Computed values

Calculations on skutterudite Ir2Sn3Te3 (R-3, no. 148) with r2SCAN+rVV10 and r2SCAN yield a conduction-band Fröhlich electron–phonon coupling constant of 0.224, an electron-polaron binding energy E_b of 4.5 meV, a polaron-renormalized electron effective mass of 0.26 m0, an α_h of 0.155, an E_b (hole polaron) of 3.1 meV and a hole-polaron mass m_pol of 0.12 m0. With DFT (r2SCAN), we obtain for Ge2Zr (Cmcm, no. 63) (at T = 600 K) a median mean free path of heat-carrying phonons of 11 nm, a v_median of heat-carrying phonons of 2.6 km/s and a median lifetime of the phonons responsible for heat conduction of 4.6 ps. Calculations on Ag2In2TeSe3 (C2) with r2SCAN+rVV10 yield an E_f of -0.45 eV/atom. Calculations on RhIrZn2 (Cm) with DFT (r2SCAN) yield a modulus of elasticity in shear of 77.6 GPa, an elastic modulus (E) of 206 GPa, a ν of 0.33, a theoretical density of 12.9 g/cm3, a bulk modulus (K) of 200 GPa and a universal anisotropy index A^U of 0.25. Calculations on MnNpO8Y2 (C2/m, no. 12) with DFT (r2SCAN) yield an energy separation to the next valence band of the same spin of 0.17 eV. Calculations on InMg2Ni (P63/mmc, no. 194) with DFT (r2SCAN) yield a ρλ product along the least favorable axis of 22.2 ×10⁻¹⁶ Ω m². With DFT (r2SCAN), we obtain for beta-HNiZr (Cmcm, no. 63) an imaginary part of the dielectric constant due to interband transitions at 0.5 eV of 50, an imaginary part of the dielectric constant due to interband transitions at 0.75 eV of 38, an imaginary part of the dielectric constant due to interband transitions at 1 eV of 30, an imaginary part of the dielectric constant due to interband transitions at 1.25 eV of 25, an imaginary part of the dielectric constant due to interband transitions at 1.5 eV of 24 and an imaginary part of the dielectric constant due to interband transitions at 2 eV of 21. Calculations on the O 1s core level of HfZr3O8 (I-42m) with hybrid DFT (HSE06) yield a core-level binding energy referenced to the VBM of 526.28 eV. With hybrid DFT (HSE06), we obtain for CaIn2O4 (P-6, no. 174) a volume of 12.7 Å^3/atom. With DFT (r2SCAN), we obtain for the Mg–vacancy complex (Mg_Cu–V_O) in cuprite (Cu2O) (remark: Mg_Cu–v_O(0) has rearranged away from the named sites) a (0/-1) defect level above the top of the valence band of 0.66 eV. Calculations on LiRb3Se6U2 (C2/m, no. 12) with r2SCAN+rVV10 yield a mean Bader effective charge Q_B of Rb of 0.79 e, a mean Bader effective charge Q_B of Li of 0.92 e, a mean Bader effective charge Q_B of U of 1.98 e and a mean Bader effective charge Q_B of Se of -1.21 e. Calculations on Hf8MoV (P2/m, no. 10) (1/1 superlattice) with DFT (r2SCAN) yield an E_f of 0.06 eV/atom.